First-principles data

r²SCAN run on Pd3AcH (Pm-3m) finished: volume of the unit cell = 81.75 Å³, number of formula units Z = 1, volume per atom = 16.35 Å³
r²SCAN run on Ta3ScN6 (F-43m) finished: unit cell volume (Z = 8) = 951.2 Å³, volume per atom = 11.89 Å³
rigid-ion Morse (force field) run on rutile-type ZrO2 (P42/mnm) finished: cell volume = 76.76 Å³, number of formula units Z = 2
GGA-PBEsol run on HfTi5Rh8In2 (P2/m) finished: unit-cell volume (16 atoms) = 243.1 Å³
SevenNet-0 (machine-learned potential) run on RuCaO3 (I4/mcm) finished: unit cell volume = 236.8 Å³, number of atoms in the cell = 20
GGA-PBEsol run on AlGa3Sc2N6 (C2/m) finished: volume of the unit cell (24 atoms) = 236.0 Å³
r²SCAN run on BaPtSn3 (I4mm) finished: unit cell volume (10 atoms) = 271.5 Å³
GGA-PBEsol run on half-Heusler IrHfAs (F-43m) finished: unit-cell volume = 224.9 Å³, number of formula units Z = 4